First-principles data

Task: estimate the r²SCAN+SOC result for TaNbN2 (space group P-6).
Answer: D(E) averaged from about 0.4 eV below to about 0.4 eV above E_F 0.147 states/eV per atom

Task: estimate the r2SCAN result for the lanthanum hafnium oxide La2HfO5 (space group Pnma, #62).
Answer: mean atomic volume 15.5 Å3/atom